TaWIr10 (C2/m) by r2SCAN+rVV10 → unit-cell volume 345.9 Å³, number of formula units Z 2
trigonal RbTlOsF6 (P312, trigonal) by DFT-r2SCAN → unit cell volume 186.3 Å³, number of atoms in the cell 9
monoclinic AcAsTe (P21/m, monoclinic) by r2SCAN+D4 → unit-cell volume (Z = 4) 381.1 Å³
cubic MnFe3Te4 (P-43m, cubic) by WC (remark: not the ground state) → volume of the unit cell (Z = 1) 170.6 Å³
cubic Ag4SO (P-43m, cubic) by DFT (LDA) → cell volume V 122.2 Å³, number of formula units Z 1
HfZr3Cu2 (P4mm) by PET-OMAD-S (machine-learned potential) → volume of the unit cell 111.6 Å³, number of atoms in the cell 6
rhombohedral Sc2AsSb (R-3m, rhombohedral) by DFT-PBEsol → unit cell volume (hexagonal axes) 264.9 Å³, number of formula units Z 3, volume per atom 22.07 Å³
cubic HgZnIn4O8 (F-43m, cubic) by SevenNet-0 (machine-learned potential) → volume of the conventional unit cell 789.4 Å³, number of formula units Z 4, volume per atom 14.10 Å³
monoclinic ThSe3 (P21/m, monoclinic) by r2SCAN+rVV10 → volume of the conventional unit cell (8 atoms) 232.5 Å³
tetragonal MgGaP (P4/nmm, tetragonal) by BEEF-vdW → volume of the unit cell (6 atoms) 120.4 Å³, volume per atom 20.06 Å³
SrCaCoH5 (Imm2) by DFT-r2SCAN → volume of the unit cell (16 atoms) 188.6 Å³
tetragonal Ta3W (P4/mmm, tetragonal) by DFT-HSE06 → unit-cell volume 69.64 Å³, number of atoms in the cell 4, volume per atom 17.41 Å³
orthorhombic NpNiRu (Imma, orthorhombic) by DFT-r2SCAN → volume of the unit cell 192.6 Å³, number of atoms in the cell 12
orthorhombic CdZn(NH2)F3 (Cmc21, orthorhombic) by DFT-HSE06 → volume of the conventional unit cell 404.2 Å³, number of atoms in the cell 32, volume per atom 12.63 Å³
trigonal Hg2Zn2S3Se (P3m1, trigonal) by DFT-PBEsol → unit cell volume (8 atoms) 183.9 Å³
monoclinic LiCuCl4 (P21/c, monoclinic) by r2SCAN+rVV10 → volume of the unit cell 243.5 Å³, number of formula units Z 2